DFT results

DFT-HSE06 run on orthorhombic niobium digermanide (Fddd) finished: volume of the conventional unit cell (24 atoms) = 387.2 Å³, volume per atom = 16.13 Å³